Within HSE06 + SOC, HfZrTiPd4As4 (Pm, monoclinic) is found to have a ni at room temperature of 1.5e+20 cm⁻³, a ni at 600 K of 2e+20 cm⁻³ and a ni at 900 K of 2.9e+20 cm⁻³.

Within HSE06 + SOC, LuAgSi (P-62m, hexagonal) is found to have a ni at room temperature of 2.6e+20 cm⁻³, a ni at 600 K of 3e+20 cm⁻³ and a ni at 900 K of 3.7e+20 cm⁻³.

Within HSE, NaSmTe2 (R-3m, rhombohedral) is found to have a ni at 900 K of 2.8e+15 cm⁻³.

Mg2AuGaSe4 (I-42m) was studied in r2SCAN + SOC (remark: The undoped crystal's own electrons and holes change the coefficient by 10 μV/K or more up to 10¹⁸ per cm³ at 900 K, and the second set's often at heavier doping and lower temperature too. Those values hang on the gap, and on giving electrons and holes the same relaxation time. r2SCAN usually makes a gap too narrow. HSE06 gives these bands a gap of 1.85 eV), where its ni at 900 K equals 2.7e+16 cm⁻³.